IrCo$_3$Si$_2$ (space group Pmc2$_1$, #26), neutral oxygen interstitial (O$_{\mathrm{i}}$), 24-atom supercell, elemental reference states by SOGGA (remark: doubtful: it includes the strain energy of another functional's geometry) => ΔE$_f$ 1.9 eV